La3CuSnSe7 (P63), (0001) surface, ending in Se over 3 La and 3 Se and, on the other side, ending in Sn over 3 Se and CuSe3 by r²SCAN+rVV10 -> average surface energy 0.73 J/m², mean direction-averaged surface stress (tensile positive) 1.0 N/m
BaGe7P12(11-20) slab (R-3), terminated by Ge over P and, on the other side, terminated by P over P and BaGe by r2SCAN meta-GGA -> average surface energy 0.71 J/m², lowest empty surface level below the bottom of the conduction band 0.59 eV, mean direction-averaged surface stress (tensile positive) 1.1 N/m
Al3Cu2IrY3(0001) slab (P-62m), terminated by Y3Ir over Cu2Al3 and, on the other side, terminated by Cu2Al3 over Y3Ir by r2SCAN meta-GGA -> average surface energy 1.65 J/m², mean direction-averaged surface stress (tensile positive) 0.1 N/m
Zr2Mg(01-12) slab (R-3m), terminated by Mg over Zr and, on the other side, terminated by Zr over Zr by r2SCAN meta-GGA -> average surface energy 1.49 J/m², mean direction-averaged surface stress (tensile positive) 0.9 N/m
hexagonal V2N(0001) slab, terminated by N over 3 V and, on the other side, terminated by 3 V over 2 N by r2SCAN meta-GGA -> average surface energy 3.46 J/m², mean direction-averaged surface stress (tensile positive) 0.5 N/m
Ni4Ge3Si (Pm), (10-1) surface, ending in half a plane of Ge over Ge and Ni and, on the other side, ending in half a plane of Ge over Ge and Si by r2SCAN meta-GGA -> average surface energy 1.59 J/m², mean direction-averaged surface stress (tensile positive) 2.0 N/m
AgPdCaGe2(001) slab (I-4m2), terminated by a half layer of Ge over Ca and, on the other side, terminated by a half layer of Ge over PdAg by r2SCAN meta-GGA -> average surface energy 1.06 J/m², mean direction-averaged surface stress (tensile positive) 0.6 N/m
Sr4As2O(101) slab (I4/mmm), terminated by SrO over Sr and, on the other side, terminated by Sr over As by r²SCAN+rVV10 -> average surface energy 0.77 J/m², lowest empty surface level below the bottom of the conduction band 0.37 eV, mean direction-averaged surface stress (tensile positive) 0.4 N/m
Ir2LaGe2(001) slab (P4/nmm), terminated by a half layer of La over Ir and, on the other side, terminated by a half layer of La over Ge by r2SCAN meta-GGA -> average surface energy 1.56 J/m², mean direction-averaged surface stress (tensile positive) 1.5 N/m
Ru2LaGeP(101) slab (I4mm), terminated by La over Ru and, on the other side, terminated by Ru over P by r2SCAN meta-GGA -> average surface energy 1.86 J/m², mean direction-averaged surface stress (tensile positive) 0.8 N/m
GdB12(100) slab (Fm-3m), terminated by 4 B over 4 B and, on the other side, terminated by GdB4 over 4 B by r2SCAN meta-GGA -> average surface energy 2.74 J/m², mean direction-averaged surface stress (tensile positive) 2.2 N/m
Cu2AgSbTe4(001) slab (I-42m), terminated by 2 Te over 2 Cu and, on the other side, terminated by AgSb over 2 Te by r²SCAN+rVV10 -> average surface energy 0.52 J/m², mean direction-averaged surface stress (tensile positive) 0.9 N/m
BiAsSe (Pnma), (210) surface, ending in half a plane of BiAsSe over BiAsSe by r²SCAN+rVV10 -> average surface energy 0.55 J/m², mean direction-averaged surface stress (tensile positive) 0.1 N/m
Cu3AsSe2S2(001) slab (C2), terminated by a half layer of Cu over Se by r2SCAN meta-GGA -> average surface energy 0.37 J/m², mean direction-averaged surface stress (tensile positive) 0.0 N/m
FeLaGe3(101) slab (I4mm), terminated by a half layer of La over Ge by r2SCAN meta-GGA -> average surface energy 1.16 J/m², mean direction-averaged surface stress (tensile positive) 1.5 N/m
UIrSi3 (I4mm), (101) surface, ending in half a plane of U over Si by r2SCAN meta-GGA -> average surface energy 1.60 J/m², mean direction-averaged surface stress (tensile positive) 1.6 N/m
ordered Mg0.75Zn0.25Se(110) slab (P-43m), terminated by Mg2Se2 over MgZnSe2 and, on the other side, terminated by MgZnSe2 over Mg2Se2 by r²SCAN+rVV10 -> average surface energy 0.61 J/m², mean direction-averaged surface stress (tensile positive) 0.2 N/m
Mo4Hf9Si(0001) slab (P63/mmc), terminated by 3 Hf over Hf3Mo3Si and, on the other side, terminated by Mo over 3 Hf by r2SCAN meta-GGA -> average surface energy 2.55 J/m², mean direction-averaged surface stress (tensile positive) 1.9 N/m
Nb6O(001) slab (C2/m), terminated by O over 2 Nb and, on the other side, terminated by 2 Nb over Nb by r2SCAN meta-GGA -> average surface energy 2.15 J/m², mean direction-averaged surface stress (tensile positive) 3.2 N/m
RuCa4O6(10-11) slab (R-3c), terminated by O over 2 Ca and, on the other side, terminated by Ca over O by r2SCAN meta-GGA -> average surface energy 1.24 J/m², mean direction-averaged surface stress (tensile positive) 0.7 N/m
Sc4SrO6(001) slab (Cmcm), terminated by SrO over O and, on the other side, terminated by O over Sc by r2SCAN meta-GGA -> average surface energy 1.26 J/m², mean direction-averaged surface stress (tensile positive) 0.2 N/m
Ga2GeSe (I-42d), (101) surface, ending in half a plane of Ga over Ge and, on the other side, ending in half a plane of Ga over Se by r2SCAN meta-GGA -> average surface energy 0.75 J/m², mean direction-averaged surface stress (tensile positive) 1.0 N/m
GaCu2BS4(102) slab (I-4), terminated by S over Cu2GaBS2 by r2SCAN meta-GGA -> average surface energy 0.53 J/m², energy of occupied surface states above the valence band maximum 0.27 eV, lowest empty surface level below the bottom of the conduction band 0.85 eV, mean direction-averaged surface stress (tensile positive) 0.2 N/m
AlZnPt2Ca2(110) slab (Ibam), terminated by a half layer of Pt over Ca and, on the other side, terminated by a half layer of Pt over Pt and Ca by r2SCAN meta-GGA -> average surface energy 1.08 J/m², mean direction-averaged surface stress (tensile positive) 0.7 N/m
TaAs(101) slab (I41md), terminated by As over Ta by r2SCAN meta-GGA -> average surface energy 2.38 J/m², mean direction-averaged surface stress (tensile positive) 2.1 N/m
ThNiIn (P-62m), (11-21) surface, ending in NiIn over Th and, on the other side, ending in 2 Ni over 2 Th by r2SCAN meta-GGA -> average surface energy 1.24 J/m², mean direction-averaged surface stress (tensile positive) 1.6 N/m
Cu7Ag (Cmmm), (110) surface, ending in Ag over Cu and, on the other side, ending in Cu over Cu, Cu and Cu by r2SCAN meta-GGA -> average surface energy 1.59 J/m², mean direction-averaged surface stress (tensile positive) 1.6 N/m
MoSi2-type Ti2Zn (I4/mmm), (001) surface, ending in Zn over Ti and, on the other side, ending in Ti over Ti by r2SCAN meta-GGA -> average surface energy 1.79 J/m², mean direction-averaged surface stress (tensile positive) 2.1 N/m
Mg2CdZn2Se5 (Imm2), (010) surface, ending in CdSe over ZnSe and, on the other side, ending in ZnSe over MgSe by r²SCAN+rVV10 -> average surface energy 0.52 J/m², energy of occupied surface states above the valence band maximum 0.18 eV, mean direction-averaged surface stress (tensile positive) 0.3 N/m
ordered In0.5Al0.5As(01-18) slab (R3m), terminated by As over InAlAs and, on the other side, terminated by InAlAs over As by r²SCAN+rVV10 -> average surface energy 0.79 J/m², mean direction-averaged surface stress (tensile positive) 0.6 N/m
OsZrAs(0001) slab (P-62m), terminated by Os3As2 over Zr3As and, on the other side, terminated by Zr3As over Os3As2 by r2SCAN meta-GGA -> average surface energy 2.08 J/m², mean direction-averaged surface stress (tensile positive) 0.9 N/m
ZnMgLaCa(100) slab (P4mm), terminated by CaLa over MgZn and, on the other side, terminated by MgZn over CaLa by r2SCAN meta-GGA -> average surface energy 0.88 J/m², mean direction-averaged surface stress (tensile positive) 0.7 N/m